Simulation summary

Calculations on Cu3TaTe2S2 in Cmm2 with r2SCAN yield a unit cell volume of 376.6 Å³ and a number of atoms in the cell of 16.
With PBE, we obtain for monoclinic NaCaMoN3 in Cc, #9 a conventional cell volume (24 atoms) of 392.2 Å³ and a volume per atom of 16.34 Å³.
Calculations on Pt4Cu2InGa in I4/mmm with LAK yield a conventional cell volume (16 atoms) of 246.2 Å³ and a volume per atom of 15.39 Å³.
Calculations on VNi2Al in Fm-3m with HSE06 yield a cell volume V (16 atoms) of 189.3 Å³.
With r2SCAN, we obtain for orthorhombic Nb4Au in Fmmm, #69 a unit-cell volume (20 atoms) of 355.5 Å³.
With r2SCAN, we obtain for trigonal ZrCo2P2 in P-3m1, #164 a volume of the conventional unit cell of 69.55 Å³, a number of atoms in the cell of 5 and a volume per atom of 13.91 Å³.
Calculations on triclinic Ta2NbWSe8 in P-1, #2 with PBEsol yield a cell volume V of 248.9 Å³ and a number of formula units Z of 1.
With BEEF-vdW, we obtain for triclinic Sn5PbC4Ge2 in P1, #1 a volume of the conventional unit cell of 253.7 Å³ and a number of formula units Z of 1.
With WC, we obtain for triclinic Li3Ga2AlS3O3 in P1, #1 a volume of the unit cell (Z = 1) of 157.5 Å³.
With MACE-MPA-0 (machine-learned potential), we obtain for trigonal In4P3Sb in P3m1, #156 a unit-cell volume of 230.3 Å³ and a number of formula units Z of 1.
With SG4, we obtain for YCu7O12 in Im-3 a volume of the unit cell of 377.3 Å³ and a number of atoms in the cell of 40.
With r2SCAN, we obtain for tetragonal VFeRh2 in I4/mmm, #139 a volume of the unit cell (Z = 2) of 106.1 Å³.
With r2SCAN, we obtain for half-Heusler MnRhSb a volume of the conventional unit cell (Z = 4) of 227.0 Å³.
With PBEsol, we obtain for tetragonal KNaAu2 in P4/mmm, #123 a cell volume of 97.60 Å³ and a number of formula units Z of 1.
With HSE06+D3, we obtain for rhombohedral Li4Sr2BiSbI2 in R3m, #160 a volume of the unit cell (hexagonal axes) of 836.7 Å³, a number of atoms in the cell of 30 and a volume per atom of 27.89 Å³.
Calculations on hexagonal TaCoP in P-62m, #189 with r2SCAN yield a cell volume (9 atoms) of 113.6 Å³.
Calculations on orthorhombic AlB2P3 in Imm2, #44 with r2SCAN yield a volume of the unit cell (12 atoms) of 172.0 Å³.
With r2SCAN, we obtain for orthorhombic Sr5CaAl2O8F2 in Fmm2, #42 a volume of the unit cell of 991.4 Å³ and a number of formula units Z of 4.
Calculations on InP in P63/mmc with PBEsol yield a unit cell volume of 82.35 Å³ and a number of atoms in the cell of 4.
Calculations on trigonal Ca6N3H2Br in P-3m1, #164 with r2SCAN yield a unit cell volume (12 atoms) of 208.9 Å³.
With HSE06, we obtain for CrS in C2/c a volume of the conventional unit cell (8 atoms) of 139.4 Å³.
With r2SCAN+D3(BJ)-ATM, we obtain for cubic Li2CaGe in Fm-3m, #225 a unit cell volume of 279.3 Å³, a number of atoms in the cell of 16 and a volume per atom of 17.46 Å³.
Calculations on tetragonal K2PbSnCl6 in P4/mmm, #123 with PBE yield a unit-cell volume of 356.6 Å³ and a number of atoms in the cell of 10.
With MEAM (force field), we obtain for orthorhombic MnFe3 in Cmmm, #65 a volume of the unit cell (8 atoms) of 94.82 Å³ and a volume per atom of 11.85 Å³.